Task: estimate the r²SCAN result for Co2NiGa (Cmcm).
Answer: theoretical density 8.99 g/cm³

Q: What does r²SCAN+U give for Pb3V4O3F19 (Cc)?
A: The theoretical density is 5.08 g/cm³.

Q: What does r²SCAN+D3(BJ) give for AuCu2S2 (I4/mmm)?
A: The theoretical density is 7.739 g/cm³, the mean distance to the closest neighbouring atom is 2.338 angstrom, the lattice parameter a is 3.322 angstrom, the c-axis length is 15.10 angstrom and the average distance from the Cu site to its 4 nearest neighbors is 2.351 angstrom.

Q: What does r²SCAN give for YAsTe (Pnma)?
A: The theoretical density is 6.33 g/cm³, the energy above the lowest-energy combination of other phases is -13 meV atom⁻¹ and the energy of cohesion is 4.45 eV/atom.

Q: What does r²SCAN+U give for Ba2NbMoO6 (Fm-3m)?
A: The theoretical density is 6.67 g/cm³.

Q: What does r²SCAN give for Fe0.55B0.25Al0.2 glass (remark: a learned potential made the glass)?
A: The mass per unit volume is 6.06 g/cm³.

Task: estimate the a learned potential result for amorphous Si71Al22Ti7 oxynitride with 14% N.
Answer: mass per unit volume 2.492 g/cm³, number of atoms per unit volume 72.836 atoms/nm³ and average cation coordination number 4.081

Q: What does r²SCAN give for CaPdCu (Imma)?
A: The theoretical density is 6.57 g/cm³, the energy of cohesion is 3.85 eV/atom and the total DOS at the Fermi energy is 0.288 per eV per atom.

Q: What does r²SCAN give for Sr2CdH6 (Fm-3m)?
A: The theoretical density is 4.153 g/cm³, the mean distance to the closest neighbouring atom is 2.147 angstrom, the lattice parameter a is 7.773 angstrom and the average distance from the Sr site to its 12 nearest neighbors is 2.749 angstrom.

Q: What does r²SCAN give for TiHf5Zr3 (P-62m)?
A: The theoretical density is 10.29 g/cm³, the mean distance to the closest neighbouring atom is 2.913 angstrom, the lattice parameter a is 8.577 angstrom, the c-axis length is 3.074 angstrom, the mean Zr–neighbor distance (11 nearest neighbors) is 3.109 angstrom and the mean Hf–neighbor distance (11 nearest neighbors) is 3.155 angstrom.

Task: estimate the r²SCAN+rVV10 result for Ti3PtP2 (Pnma).
Answer: theoretical density 7.37 g/cm³, energy above the lowest-energy combination of other phases 50 meV atom⁻¹, energy of cohesion 5.85 eV/atom and total DOS at the Fermi energy 0.63 per eV per atom

Task: estimate the r²SCAN result for Pt2Zn (Pmma).
Answer: theoretical density 17.27 g/cm³, energy above the lowest-energy combination of other phases 34 meV atom⁻¹, energy of cohesion 4.70 eV/atom and total DOS at the Fermi energy 0.54 per eV per atom

Q: What does r²SCAN give for Ba3Zn3Bi4 (Pnna)?
A: The theoretical density is 7.03 g/cm³, the energy above the lowest-energy combination of other phases is 71 meV atom⁻¹ and the energy of cohesion is 2.62 eV/atom.

Task: estimate the r²SCAN+U result for CrTaO4 (P-421m).
Answer: theoretical density 7.54 g/cm³ and energy above the lowest-energy combination of other phases -27 meV atom⁻¹

Q: What does a learned potential give for amorphous Sb18S82 (remark: the network and its density may be an artifact of the potential)?
A: The mass per unit volume is 2.968 g/cm³ and the number of atoms per unit volume is 37.080 atoms/nm³.

Task: estimate the r²SCAN+rVV10 result for BiTeS4 (P1).
Answer: theoretical density 4.67 g/cm³, energy above the lowest-energy combination of other phases 46 meV atom⁻¹ and energy of cohesion 3.04 eV/atom

Task: estimate the r²SCAN result for MgNiO2 (P4/mmm).
Answer: theoretical density 5.200 g/cm³, mean distance to the closest neighbouring atom 2.091 angstrom, lattice parameter a 2.963 angstrom, c-axis length 4.182 angstrom and average distance from the Ni site to its 4 nearest neighbors 2.093 angstrom

Task: estimate the rev-vdW-DF2 result for Bi3SeS2 (P-3m1).
Answer: theoretical density 7.52 g/cm³, energy above the lowest-energy combination of other phases 35 meV atom⁻¹ and total DOS at the Fermi energy 0.10 per eV per atom

Q: What does r²SCAN+rVV10 give for K4Pt (R-3m)?
A: The theoretical density is 2.36 g/cm³, the energy above the lowest-energy combination of other phases is 144 meV atom⁻¹, the energy of cohesion is 1.90 eV/atom and the total DOS at the Fermi energy is 0.38 per eV per atom.

Q: What does r²SCAN+rVV10 give for chalcopyrite ZnSnP2 (I-42d)?
A: The theoretical density is 4.57 g/cm³, the energy above the lowest-energy combination of other phases is -32 meV atom⁻¹ and the energy of cohesion is 3.33 eV/atom.
Experimentally, it has a density of 4.53 g/cm³ (chalcopyrite, from lattice constants).

Task: estimate the r²SCAN+rVV10 result for amorphous Sn0.7Al0.3O1.85 (remark: a learned potential made the glass).
Answer: density (d) 5.814 g/cm³, elastic modulus 149.116 GPa, average cation coordination number 5.599, average nearest-neighbor bond length 2.010 angstrom and formation energy -2.119 eV/atom

Task: estimate the r²SCAN result for Cr2GeS4 (Fd-3m).
Answer: theoretical density 3.73 g/cm³

Q: What does r²SCAN give for Ti4Ta2C5 (C2/m)?
A: The theoretical density is 8.09 g/cm³, the energy above the lowest-energy combination of other phases is -25 meV atom⁻¹, the energy of cohesion is 7.57 eV/atom and the total DOS at the Fermi energy is 0.32 per eV per atom.

Q: What does r²SCAN+rVV10 give for amorphous silicon calcium oxynitride (Si0.61Ca0.39O1.402N0.139) (remark: a learned potential made the glass)?
A: The density (d) is 2.736 g/cm³, the elastic modulus is 78.279 GPa, the average cation coordination number is 4.797, the average nearest-neighbor bond length is 2.014 angstrom and the formation energy is -2.973 eV/atom.

Task: estimate the r²SCAN+U+rVV10 result for Fe7O8(OH)4 (Cm).
Answer: theoretical density 4.05 g/cm³

Q: What does r²SCAN+rVV10 give for BaCuSb3 (Cmcm)?
A: The theoretical density is 6.78 g/cm³.

Task: estimate the r²SCAN result for Sr2RhSe3F (P21/m).
Answer: theoretical density 5.11 g/cm³, energy above the lowest-energy combination of other phases 159 meV atom⁻¹ and energy of cohesion 4.45 eV/atom

Q: What does r²SCAN+rVV10 give for ordered BiSe0.5S2.5 (Cmcm)?
A: The theoretical density is 4.59 g/cm³, the energy above the lowest-energy combination of other phases is 209 meV atom⁻¹ and the energy of cohesion is 2.97 eV/atom.

Task: estimate the r²SCAN result for ZrTi2Ni3As (Cmcm).
Answer: theoretical density 7.02 g/cm³, energy above the lowest-energy combination of other phases 224 meV atom⁻¹, energy of cohesion 5.07 eV/atom and total DOS at the Fermi energy 0.77 per eV per atom

Task: estimate the r²SCAN+rVV10 result for amorphous La30Si28Al27Mg15 oxide (remark: a learned potential made the glass).
Answer: density (d) 4.123 g/cm³, elastic modulus 87.716 GPa, average cation coordination number 5.155, average nearest-neighbor bond length 2.100 angstrom and formation energy -3.310 eV/atom

Task: estimate the r²SCAN result for Ta4Nb2Mo (Cmmm).
Answer: theoretical density 13.18 g/cm³, mean distance to the closest neighbouring atom 2.690 angstrom, lattice parameter a 5.216 angstrom, unit cell dimension b 8.920 angstrom, c-axis length 5.448 angstrom and mean Nb–neighbor distance (4 nearest neighbors) 2.596 angstrom

Task: estimate the r²SCAN result for Bi2SnS4 (Pnma).
Answer: theoretical density 6.05 g/cm³, energy above the lowest-energy combination of other phases 22 meV atom⁻¹ and energy of cohesion 3.23 eV/atom